First-principles data

Task: estimate the r²SCAN+D4 result for monoclinic C5H2NCl5 (space group No. 8) (no spin).
Answer: calculated smallest direct gap 3.39 eV

Q: What does PBE give for tetragonal LiTlSnTe2 (space group No. 129)?
A: The formation energy is -0.48 eV/atom.

Task: estimate the r2SCAN result for α-LuAlB4.
Answer: solar absorptance of a flat surface 45 %, plasmonic figure of merit −ε′/ε″ at 555 nm 0.00, 555 nm reflectivity 46 %, polarization contrast in reflectance at 555 nm 32 points and ratio of the second-largest to the largest principal plasma energy 0.60

Task: estimate the WC result for calcite lutetium orthoborate (space group No. 167).
Answer: calculated VBM–CBM gap 5.02 eV